Calculated properties

Task: estimate the r2SCAN meta-GGA result for Ba$_{3}$V$_{2}$O$_{8}$ (barium orthovanadate) [No. 166].
Answer: Ba 5p orbital occupancy per atom 5.9, normalized first moment of the occupied Ba 5p projected density of states about the VBM -10.06 eV, V 3d orbital occupancy per atom 3.0, normalized first moment of the occupied V 3d projected density of states about the VBM -2.58 eV, O 2p orbital occupancy per atom 5.0 and normalized first moment of the occupied O 2p projected density of states about the VBM -1.55 eV

Q: What does r2SCAN meta-GGA give for Sr$_{2}$Au$_{3}$Ga$_{4}$Si [No. 115]?
A: The Au 5d orbital occupancy per atom is 9.6, the mean energy of the filled gold 5d states measured from the Fermi level is -5.18 eV, the Ga 4s orbital occupancy per atom is 1.4, the mean energy of the filled gallium 4s states measured from the Fermi level is -6.40 eV, the Ga 4p orbital occupancy per atom is 2.5 and the mean energy of the filled gallium 4p states measured from the Fermi level is -3.18 eV.

Task: estimate the r2SCAN meta-GGA result for Ti2MnIr2AgGa2 [P-4m2].
Answer: Ti 3d orbital occupancy per atom 2.9, mean energy of the filled titanium 3d states measured from the Fermi level -2.31 eV, Mn 3d orbital occupancy per atom 5.7, mean energy of the filled manganese 3d states measured from the Fermi level -2.81 eV, Ir 5d orbital occupancy per atom 8.0 and mean energy of the filled iridium 5d states measured from the Fermi level -3.20 eV

Q: What does r2SCAN meta-GGA give for Mn$_{2}$FeIr [No. 119]?
A: The Mn 3d orbital occupancy per atom is 5.6, the mean energy of the filled manganese 3d states measured from the Fermi level is -3.09 eV, the Fe 3d orbital occupancy per atom is 6.6, the mean energy of the filled iron 3d states measured from the Fermi level is -3.15 eV, the Ir 5d orbital occupancy per atom is 8.2 and the mean energy of the filled iridium 5d states measured from the Fermi level is -3.19 eV.

Q: What does r2SCAN meta-GGA give for Y2Au4CdIn [P4/mmm]?
A: The Y 4d orbital occupancy per atom is 2.3, the mean energy of the filled yttrium 4d states measured from the Fermi level is -2.90 eV, the Au 5d orbital occupancy per atom is 9.6, the mean energy of the filled gold 5d states measured from the Fermi level is -4.82 eV, the Cd 4d orbital occupancy per atom is 10 and the mean energy of the filled cadmium 4d states measured from the Fermi level is -9.13 eV.

Task: estimate the r2SCAN meta-GGA result for MnNiRhZn [No. 216].
Answer: Zn 3d orbital occupancy per atom 10 and mean energy of the filled zinc 3d states measured from the Fermi level -6.94 eV

Task: estimate the r2SCAN meta-GGA result for K$_{3}$NaAm$_{2}$O$_{6}$ [No. 15].
Answer: K 3p orbital occupancy per atom 5.9, normalized first moment of the occupied K 3p projected density of states about the VBM -13.93 eV, Am 6d orbital occupancy per atom 1.4, normalized first moment of the occupied Am 6d projected density of states about the VBM -3.65 eV, Am 5f orbital occupancy per atom 5.9 and normalized first moment of the occupied Am 5f projected density of states about the VBM -1.46 eV

Q: What does r2SCAN meta-GGA give for Pd$_{2}$PtAs [No. 63]?
A: The As 4p orbital occupancy per atom is 3.4 and the mean energy of the filled arsenic 4p states measured from the Fermi level is -5.55 eV.

Task: estimate the r2SCAN+rVV10 result for AuBiSb [C2].
Answer: Au 5d orbital occupancy per atom 9.6, mean energy of the filled gold 5d states measured from the Fermi level -4.69 eV, Bi 6s orbital occupancy per atom 1.9, mean energy of the filled bismuth 6s states measured from the Fermi level -11.10 eV, Bi 6p orbital occupancy per atom 3.2 and mean energy of the filled bismuth 6p states measured from the Fermi level -3.05 eV

Q: What does r2SCAN meta-GGA give for Rb$_{2}$U$_{3}$TcO$_{12}$ [No. 166]?
A: The Tc 4d orbital occupancy per atom is 4.6, the normalized first moment of the occupied Tc 4d projected density of states about the VBM is -3.45 eV, the O 2p orbital occupancy per atom is 4.6 and the normalized first moment of the occupied O 2p projected density of states about the VBM is -3.34 eV.

Task: estimate the r2SCAN meta-GGA result for MgRuSn [No. 74].
Answer: Ru 4d orbital occupancy per atom 7.9, mean energy of the filled ruthenium 4d states measured from the Fermi level -1.92 eV, Sn 5s orbital occupancy per atom 1.4, mean energy of the filled tin 5s states measured from the Fermi level -7.95 eV, Sn 5p orbital occupancy per atom 2.9 and mean energy of the filled tin 5p states measured from the Fermi level -3.23 eV

Q: What does r2SCAN meta-GGA give for K$_{4}$Mo$_{2}$O$_{6}$S$_{2}$·3H$_{2}$O [No. 15]?
A: The K 3p orbital occupancy per atom is 6.0, the normalized first moment of the occupied K 3p projected density of states about the VBM is -11.57 eV, the Mo 4d orbital occupancy per atom is 3.8, the normalized first moment of the occupied Mo 4d projected density of states about the VBM is -3.67 eV, the O 2p orbital occupancy per atom is 4.9 and the normalized first moment of the occupied O 2p projected density of states about the VBM is -2.64 eV.

Task: estimate the r2SCAN meta-GGA result for Nb$_{2}$Pt$_{9}$Ag [No. 123].
Answer: Nb 4d orbital occupancy per atom 4.0, mean energy of the filled niobium 4d states measured from the Fermi level -4.00 eV, Pt 5d orbital occupancy per atom 8.9, mean energy of the filled platinum 5d states measured from the Fermi level -3.70 eV, Ag 4d orbital occupancy per atom 9.8 and mean energy of the filled silver 4d states measured from the Fermi level -4.26 eV

Task: estimate the r2SCAN meta-GGA result for NaGd(NH$_{2}$)$_{4}$ [No. 15].
Answer: H 1s orbital occupancy per atom 0.4 and normalized first moment of the occupied H 1s projected density of states about the VBM -5.66 eV

Task: estimate the r2SCAN+U result for La15Ni8O32 [Cm].
Answer: La 5d orbital occupancy per atom 1.2, mean energy of the filled lanthanum 5d states measured from the Fermi level -3.43 eV, La 4f orbital occupancy per atom 0.2, mean energy of the filled lanthanum 4f states measured from the Fermi level -2.56 eV, Ni 3d orbital occupancy per atom 8.1 and mean energy of the filled nickel 3d states measured from the Fermi level -3.80 eV

Q: What does r2SCAN+U give for Cs$_{2}$K$_{4}$Cu$_{2}$O$_{5}$ [No. 5]?
A: The O 2p orbital occupancy per atom is 5.3 and the normalized first moment of the occupied O 2p projected density of states about the VBM is -1.62 eV.

Q: What does r2SCAN meta-GGA give for Ca$_{2}$MgPd$_{3}$ [No. 166]?
A: The Pd 4d orbital occupancy per atom is 9.6 and the mean energy of the filled palladium 4d states measured from the Fermi level is -2.97 eV.

Q: What does r2SCAN meta-GGA give for erbium cobalt silicide (ErCo3Si2) [Imma, No. 74]?
A: The Er 5d orbital occupancy per atom is 2.3, the mean energy of the filled erbium 5d states measured from the Fermi level is -2.74 eV, the Co 3d orbital occupancy per atom is 8.0, the mean energy of the filled cobalt 3d states measured from the Fermi level is -1.80 eV, the Si 3p orbital occupancy per atom is 2.9 and the mean energy of the filled silicon 3p states measured from the Fermi level is -4.22 eV.

Task: estimate the r2SCAN meta-GGA result for TlBeB$_{3}$O$_{6}$ [No. 33].
Answer: Tl 6s orbital occupancy per atom 1.8, normalized first moment of the occupied Tl 6s projected density of states about the VBM -2.27 eV, Tl 6p orbital occupancy per atom 0.5, normalized first moment of the occupied Tl 6p projected density of states about the VBM -2.38 eV, B 2p orbital occupancy per atom 1.1 and normalized first moment of the occupied B 2p projected density of states about the VBM -5.28 eV

Task: estimate the r2SCAN meta-GGA result for Ti5Bi [Cmmm].
Answer: Ti 3d orbital occupancy per atom 3.0, mean energy of the filled titanium 3d states measured from the Fermi level -1.35 eV, Bi 6s orbital occupancy per atom 1.6, mean energy of the filled bismuth 6s states measured from the Fermi level -12.12 eV, Bi 6p orbital occupancy per atom 3.9 and mean energy of the filled bismuth 6p states measured from the Fermi level -3.93 eV

Task: estimate the r2SCAN meta-GGA result for IrCuZn$_{2}$ [No. 59].
Answer: Ir 5d orbital occupancy per atom 8.6, mean energy of the filled iridium 5d states measured from the Fermi level -2.48 eV, Cu 3d orbital occupancy per atom 9.8, mean energy of the filled copper 3d states measured from the Fermi level -3.08 eV, Zn 3d orbital occupancy per atom 10 and mean energy of the filled zinc 3d states measured from the Fermi level -7.37 eV

Task: estimate the r2SCAN+rVV10 result for C12H21NO [P-1].
Answer: C 2p orbital occupancy per atom 3.0, normalized first moment of the occupied C 2p projected density of states about the VBM -3.99 eV, H 1s orbital occupancy per atom 0.7, normalized first moment of the occupied H 1s projected density of states about the VBM -4.44 eV, O 2p orbital occupancy per atom 4.8 and normalized first moment of the occupied O 2p projected density of states about the VBM -2.80 eV

Q: What does r2SCAN meta-GGA give for SrPd$_{2}$GaSn [No. 129]?
A: The Pd 4d orbital occupancy per atom is 9.4, the mean energy of the filled palladium 4d states measured from the Fermi level is -3.31 eV, the Ga 4s orbital occupancy per atom is 1.3, the mean energy of the filled gallium 4s states measured from the Fermi level is -6.37 eV, the Ga 4p orbital occupancy per atom is 2.2 and the mean energy of the filled gallium 4p states measured from the Fermi level is -2.69 eV.

Q: What does r2SCAN meta-GGA give for MnCo$_{3}$Ga$_{2}$ [No. 164]?
A: The Mn 3d orbital occupancy per atom is 5.7, the mean energy of the filled manganese 3d states measured from the Fermi level is -2.27 eV, the Co 3d orbital occupancy per atom is 8.0, the mean energy of the filled cobalt 3d states measured from the Fermi level is -1.72 eV, the Ga 4s orbital occupancy per atom is 1.2 and the mean energy of the filled gallium 4s states measured from the Fermi level is -7.52 eV.